Computed values

Formula; Symmetry; Functional; Result
tetragonal InSc4N5; No. 139; r2SCAN; "cell volume V 263.6 Å³; number of formula units Z 2"
rhombohedral ordered Sn0.2Si0.8C; No. 160; PBE; "unit cell volume (hexagonal axes, 30 atoms) 348.2 Å³; volume per atom 11.61 Å³"
NiBi2; P63/mmc; r2SCAN; cell volume V (Z = 4) 300.5 Å³
orthorhombic nickel sulfate; No. 62; r2SCAN+U; "unit-cell volume 264.2 Å³; number of atoms in the cell 24"
tetragonal ordered Cs0.5Li0.5I; No. 129; PBEsol+SOC; "cell volume V 318.4 Å³; number of atoms in the cell 8"
In2Ga2AsSb3; Cm; PET-OMat-S+D3(BJ) (machine-learned potential); "unit-cell volume 483.1 Å³; number of formula units Z 2; volume per atom 30.19 Å³"
monoclinic Al12MoNb2; No. 8; PBEsol; "cell volume 495.1 Å³; number of atoms in the cell 30; volume per atom 16.50 Å³"
hexagonal Al3In; No. 194; PBE; "volume of the unit cell 155.8 Å³; number of formula units Z 2"
Heusler InAu2Tm; -; PBEsol; "unit cell volume 326.0 Å³; number of formula units Z 4; volume per atom 20.38 Å³"
K2HfF6; P-62m; r2SCAN; "cell volume 121.9 Å³; number of atoms in the cell 9"
Y2O2Te; I4/mmm; PBEsol; "unit-cell volume 186.1 Å³; number of atoms in the cell 10; volume per atom 18.61 Å³"
rhombohedral PbVO2; No. 166; HSE06; "unit cell volume (hexagonal axes) 173.0 Å³; number of formula units Z 3; volume per atom 14.41 Å³"
monoclinic MoLiF4; No. 12; r2SCAN; "unit cell volume (24 atoms) 295.9 Å³; volume per atom 12.33 Å³"
cubic AlNiRuTi; No. 216; PET-OMAD-S (machine-learned potential); "volume of the unit cell 208.8 Å³; number of atoms in the cell 16; volume per atom 13.05 Å³"
Cs2UO2Br4; C2/m; BEEF-vdW; conventional cell volume (18 atoms) 654.1 Å³
rhombohedral rubidium oxide; No. 166; SevenNet-l3i5 (machine-learned potential); "unit cell volume (hexagonal axes) 603.5 Å³; number of formula units Z 6"